When RuSn3Y (space group I4mm) is calculated with DFT (PBEsol), the volume of the unit cell (Z = 2) is 237.9 Å³.
We ran PET-OMat-S (machine-learned potential) on BaFe2TiO6 (space group R3) and found that its volume of the unit cell (hexagonal axes, Z = 3) is 369.8 Å³ and its volume per atom is 12.33 Å³.
When BSi2Ta6 (space group P-62m) is calculated with DFT (PBE), the volume of the unit cell is 140.2 Å³ and the number of atoms in the cell is 9.
When Ag2CsF6Rb (space group I422) is calculated with DFT (r2SCAN), the volume of the unit cell is 339.8 Å³ and the number of formula units Z is 2.
We ran DFT (r2SCAN) on Sr2Mg3S5 (space group Pmn21) and found that its volume of the unit cell is 1972 Å³, its number of atoms in the cell is 80 and its volume per atom is 24.65 Å³.
When zinc telluride (space group P63mc) is calculated with DFT (PBEsol), the volume of the unit cell is 221.9 Å³ and the number of formula units Z is 4.
When MgZnO2 (space group Pmc21) is calculated with PET-OMat-S+D3(BJ) (machine-learned potential), the volume of the unit cell is 96.09 Å³ and the number of formula units Z is 2.
When F2I3KPb (space group I4mm) is calculated with DFT (r2SCAN), the volume of the unit cell is 460.5 Å³ and the number of formula units Z is 2.
We ran PET-OMAD-S (machine-learned potential) on HfN3TiV (space group P3m1) and found that its volume of the unit cell (Z = 1) is 58.49 Å³.
When BiAsSe4 (space group Cm) is calculated with SCAN, the volume of the unit cell is 325.2 Å³ and the number of atoms in the cell is 12.
When hcp Mg (space group P63/mmc) is calculated with DFT-LDA, the volume of the unit cell is 43.00 Å³ and the number of atoms in the cell is 2.
When Ag3InSe2 (space group Pmmm) is calculated with PET-OMAD-S (machine-learned potential), the volume of the unit cell is 150.4 Å³ and the number of atoms in the cell is 6.
When Ag2HgSnTe4 (space group I-42m) is calculated with r2SCAN+rVV10, the volume of the unit cell is 533.1 Å³, the number of atoms in the cell is 16 and the volume per atom is 33.32 Å³.
We ran r2SCAN+rVV10 on Sr3PdCu (space group P21/m) and found that its volume of the unit cell (Z = 2) is 326.4 Å³ and its volume per atom is 32.64 Å³.
We ran DFT (PBEsol) on Mg2ZnN2 (space group I4/mmm) and found that its volume of the unit cell is 118.5 Å³ and its number of formula units Z is 2.
When beta-vanadyl sulfate is calculated with r2SCAN+U, the volume of the unit cell is 329.3 Å³ and the number of atoms in the cell is 28.
When elpasolite-type F6FeK2Li is calculated with DFT (r2SCAN), the volume of the unit cell is 508.4 Å³ and the number of atoms in the cell is 40.
When Pt3Si (space group C2/m) is calculated with PET-OMat-S (machine-learned potential), the volume of the unit cell is 242.8 Å³ and the number of formula units Z is 4.
When ScB (space group Cmcm) is calculated with DFT (r2SCAN), the volume of the unit cell (8 atoms) is 107.4 Å³.
We ran hybrid DFT (HSE06) on CaFeO(AsO4) (space group C2/c) and found that its volume of the unit cell is 390.7 Å³ and its number of atoms in the cell is 32.
We ran EAM (force field) on Pt3Au5 (space group R-3m) and found that its volume of the unit cell (hexagonal axes) is 388.6 Å³ and its number of formula units Z is 3.
We ran MS2 on AlC3Nb4 (space group P63/mmc) and found that its volume of the unit cell (Z = 2) is 205.8 Å³.
We ran DFT (r2SCAN) on Na2Ba3Pd (space group Cmmm) and found that its volume of the unit cell is 573.8 Å³, its number of atoms in the cell is 12 and its volume per atom is 47.82 Å³.
We ran DFT (r2SCAN) on CaMgS2 (space group Cmcm) and found that its volume of the unit cell (16 atoms) is 356.5 Å³.